We ran PBEsol on strontium lead sulfide (Sr4PbS5) in I4/mmm, no. 139 and found that its elastic stiffness constant C13 is 18.44 GPa, its elastic stiffness constant C33 is 126.2 GPa, its elastic stiffness constant C44 is 22.61 GPa, its Poisson's ratio from the Hill-averaged bulk and shear moduli is 0.248, its polycrystalline P-wave velocity is 4.677 km/s and its polycrystalline shear wave velocity is 2.708 km/s.